First-principles data

Crystal  Space group  Functional  Result
K₂Na₂NbO₁₂W₃  Pmm2  r2SCAN+U  Na NQCC (absolute value) 0.177 MHz; highest-frequency Na NQR line 0.097 MHz; EFG Vzz (Nb) -5.30 ×10²¹ V/m²; niobium electric field gradient (EFG) asymmetry parameter 0.06; Nb NQCC (absolute value) 41.0 MHz; highest-frequency Nb NQR line 6.83 MHz
intermetallic Sr₂CuAu₄Ga₃  P4̄m2  DFT (r2SCAN)  Cu NQCC (absolute value) 11.6 MHz; highest-frequency Cu NQR line 5.82 MHz